Computed values

## zincblende GaSb, vacancy–Zn complex (VGa–ZnGa)
HSE results
remark: the host may rearrange around Zn_Ga–v_Ga(0)
μ_spin(q = 0): 0 Bohr magnetons

## Ti2CoNiPt2Zn2 (P-4m2)
r²SCAN results
theoretical E_gap with SO coupling: 0.00 eV

## MoCrB2 (I-4m2)
r²SCAN results
ωp: 2.32 eV
rms Fermi velocity ⟨v_F²⟩^(1/2): 2.58 ×10⁵ m/s
product of resistivity and mean free path: 26.0 ×10⁻¹⁶ Ω m²
smallest principal plasma frequency: 2.06 eV
maximum Drude plasma frequency: 2.44 eV
resistivity scaling figure of merit ρλ for the best axis: 23.4 ×10⁻¹⁶ Ω m²

## Al4AuGdGe2 (R-3m)
r²SCAN results
bulk resistivity times mean free path along the axis where the product is largest: 110 ×10⁻¹⁶ Ω m²
degree of transport spin polarisation: 19 %

## CaLa3Ga4 (Pmmn)
r2SCAN+rVV10 results
K0: 46 GPa

## Cs2LiCmCl6 (Fm-3m)
r2SCAN+rVV10 results
average Bader volume per Cs atom: 37.0 Å3
average Bader volume per Li atom: 3.7 Å3
mean Bader volume per curium atom: 18.6 Å3
average Bader volume per Cl atom: 32.0 Å3

## amorphous La2Si2O7, interstitial C
HSE results
remark: this method failed its lab check; a learned potential made the glass; often metastable
standard deviation over sites of the +1/0 transition level above the valence band edge: 0.50 eV

## Na as an interstitial at the interface of Si0.75Ge0.25 on Si(110), 1.19×10¹⁴ per cm²
HSE results
remark: the alloy is an ordered stand-in
interfacial segregation energy (Si bulk reference): -0.15 eV
bulk-to-interface segregation energy ΔE_seg (Si0.75Ge0.25 bulk reference): 0.01 eV
transfer energy from bulk Si to bulk Si0.75Ge0.25: -0.16 eV